First-principles data

Formula  Symmetry  Case  Method  Remark  Result  experiment
orthorhombic CaTiO3  No. 62  -  hybrid DFT (HSE06)  -  calculated direct gap E_g^dir 3.95 eV; mass density 4.08 g/cc; signed distance to the hull of all other phases (positive above) -16 meV atom⁻¹  smallest direct gap 3.5 eV (orthorhombic perovskite, Gamma-Gamma, approximate), density 4.1 g/cm³ (293 K)
C34H16  No. 14  -2.25% biaxial strain in the (001) plane, other dimensions held  PBEsol+D3(BJ)  -  calculated electronic band gap 1.41 eV  -
Pd8GaSn2  No. 71  -  DFT (r2SCAN)  -  tin 5s occupation number per atom 1.3; occupied Sn 5s band centre relative to E_F -8.18 eV; tin 5p occupation number per atom 2.5; occupied Sn 5p band centre relative to E_F -4.00 eV  -
ZrOTe  No. 129  hole carriers  HSE06+SOC  -  peak thermoelectric power factor per relaxation time at 300 K 12 ×10¹⁰ W/(m K² s); peak thermoelectric power factor per relaxation time at 600 K 42 ×10¹⁰ W/(m K² s); peak thermoelectric power factor per relaxation time at 900 K 78 ×10¹⁰ W/(m K² s)  -
CdBeO2  No. 33  at 600 K  DFT (r2SCAN)  -  lattice thermal conductivity κ_L of an individual 100 nm crystallite along the a axis 2.7 W/mK; grain-interior phonon thermal conductivity parallel to b at 100 nm grain size 3.2 W/mK; lattice contribution to the thermal conductivity along c within one grain of size 100 nm 3.2 W/mK  -
SrZrF6  No. 225  -  HSE06+BSE  -  binding energy E_bind of the lowest momentum-direct exciton 3.903 eV; excitation energy of the lowest-lying bright excitonic state 6.085 eV; real part of the complex refractive index at 589 nm with excitonic effects 1.443  -
Ba4HfRu3O12  No. 166  -  DFT (r2SCAN)  -  net magnetization 0.00 μB per atom  -
Ca4AuGa3  No. 25  -  DFT (r2SCAN)  -  cell volume per atom 25.9 Å³/atom  -
Cd3TeSe2  No. 43  -  r2SCAN+rVV10  -  B/G ratio 3.52; speed of sound (longitudinal) 3.48 km/s; transverse wave speed c_T 1.58 km/s; average sound velocity 1.78 km/s; characteristic Debye temperature Θ 170 K; theoretical minimum κ_L 0.38 W/mK  -
YAgSe2  P212121  Sr on Ag's site, in the growth that favours it most  r2SCAN with HSE06 band edges  -  formation energy with the Fermi level at midgap 1.48 eV  -
ScPd2ZnAl2  No. 164  -  DFT (r2SCAN)  -  modulus of rigidity (G) 40.3 GPa; E-modulus 109 GPa; negative ratio of transverse to axial strain 0.35; mass density 6.54 g/cc; hydrostatic bulk modulus 113 GPa; Ranganathan–Ostoja-Starzewski anisotropy index 0.96  -
Fe3Al2Si  No. 164  -  DFT (r2SCAN)  -  max. atomic-sphere spin moment m_s 1.12 μB  -
non-crystalline Zr0.29Ti0.28Sr0.23Si0.2O1.77  -  -  r2SCAN with HSE06's shift  a learned potential made the glass  calculated optical band gap (Tauc) 4.680 eV; refractive index at a wavelength of 633 nm 1.962  -
ZnInF6  No. 148  at 300 K  DFT (r2SCAN)  -  50% thermal conductivity accumulation frequency 48 cm⁻¹; 90% thermal conductivity accumulation frequency 142 cm⁻¹  -
PdNiSn2  P-3m1  (10-10) surface, 13.9 Å film  BEEF-vdW  doubtful: it includes the strain energy of another functional's geometry  γ_surf 0.99 J m⁻²  -
Mg2STe  Cm  -  DFT (PBEsol)  doubtful: it relaxed to a cell whose proportions differ from the given one's by over 8%  formation energy -1.06 eV/atom  -